Simulation summary

compound	functional	energy change from the start [eV]
Si: the Si(001) surface with 1 B, 2 Cl and 1 H added, structure abcf92	r²SCAN	0.01